First-principles data

Task: estimate the PET-OMat-S (machine-learned potential) result for ZrCoNiZn (space group F-43m) (-0.5% axial strain in the [111] direction).
Answer: strain energy per atom 0.187 meV atom⁻¹ and uniaxial stress (+ tensile, − compressive) -0.884 GPa

Q: What does r²SCAN give for PdIn2 (space group I4/mcm) (+1.6% biaxial strain in the (100) plane, other dimensions held)?
A: The strain energy per atom is 5.938 meV atom⁻¹ and the mean in-plane stress σ∥ (positive = tensile) is 2.683 GPa.

Q: What does MACE-MPA-0 (machine-learned potential) give for In2BiSb (space group P21/m) (+1.5% (100) biaxial strain, out-of-plane dimension fixed)?
A: The strain energy per atom is 3.081 meV atom⁻¹ and the mean in-plane stress σ∥ (positive = tensile) is 1.019 GPa.

Q: What does rigid-ion Morse (force field) give for Ba2ZnO3 (space group Immm) (+2% strain along the [100] axis, no transverse cell relaxation)?
A: The strain energy per atom is 2.064 meV atom⁻¹ and the uniaxial stress (+ tensile, − compressive) is 1.866 GPa.

Q: What does r²SCAN give for AlB3N4 (space group P-4m2) (+1.5% uniaxial strain along [110])?
A: The strain energy per atom is 2.294 meV atom⁻¹ and the uniaxial stress (+ tensile, − compressive) is 7.512 GPa.

Task: estimate the PBEsol+D3(BJ) result for RbO2Cl (space group Cmcm) (+5.4% shear deformation between [001] and [100]).
Answer: strain energy per atom 1.073 meV atom⁻¹ and shear stress τ 0.336 GPa

Task: estimate the PBEsol result for Mg2ZnCdTe4 (space group Pm) (+2.4% biaxial strain parallel to (001)).
Answer: strain energy per atom 6.949 meV atom⁻¹ and mean in-plane stress σ∥ (positive = tensile) 1.434 GPa

Task: estimate the SG4 result for CsLiSnBr4Cl2 (space group C2) (-3% biaxial strain in the (001) plane).
Answer: strain energy per atom 4.653 meV atom⁻¹ and mean in-plane stress σ∥ (positive = tensile) -0.689 GPa

Task: estimate the r²SCAN result for CdZn2Te3 (space group Cc) (+1.5% (001) biaxial strain, out-of-plane dimension fixed).
Answer: strain energy per atom 4.674 meV atom⁻¹ and mean in-plane stress σ∥ (positive = tensile) 1.569 GPa

Task: estimate the r2SCAN+D3(BJ) result for In3Ga3SSe5 (space group Cm) (+0.5% biaxial strain in the (001) plane).
Answer: strain energy per atom 0.238 meV atom⁻¹ and mean in-plane stress σ∥ (positive = tensile) 0.285 GPa

Q: What does Stillinger-Weber (force field) give for ZnS (space group R3m) (+3% biaxial strain parallel to (0001))?
A: The strain energy per atom is 10.56 meV atom⁻¹ and the mean in-plane stress σ∥ (positive = tensile) is 3.063 GPa.

Task: estimate the rev-vdW-DF2 result for TaWS2Te2 (space group P3m1) (-1.2% biaxial strain parallel to (0001)).
Answer: strain energy per atom 3.183 meV atom⁻¹ and mean in-plane stress σ∥ (positive = tensile) -1.912 GPa

Task: estimate the PET-MAD-S 1.6+D3(BJ) (machine-learned potential) result for CsRb2Ir3S6 (space group Cm) (+2% (001) biaxial strain, out-of-plane dimension fixed).
Answer: strain energy per atom 10.38 meV atom⁻¹ and mean in-plane stress σ∥ (positive = tensile) 3.731 GPa

Q: What does r2SCAN+rVV10 give for RbPbTlBr6 (space group P312) (-0.75% biaxial strain in the (11-20) plane)?
A: The strain energy per atom is 0.127 meV atom⁻¹ and the mean in-plane stress σ∥ (positive = tensile) is -0.071 GPa.

Task: estimate the PBEsol result for BaSrMo2O8 (space group Pm) (-0.8% biaxial strain parallel to (100)).
Answer: strain energy per atom 0.304 meV atom⁻¹ and mean in-plane stress σ∥ (positive = tensile) -0.380 GPa

Task: estimate the PET-OMAD-S (machine-learned potential) result for D022 NbPd3 (+3% (110) biaxial strain, out-of-plane dimension fixed).
Answer: strain energy per atom 36.29 meV atom⁻¹ and mean in-plane stress σ∥ (positive = tensile) 12.24 GPa